[DFT-r2SCAN] Mg2AuIn (space group Fm-3m): mean density of states in a window of roughly ±0.2 eV centred on EF = 0.303 states/eV per atom, direction-averaged ωp = 8.599 eV, ρ × λ (directional average) = 9.158 10⁻¹⁶ Ω m²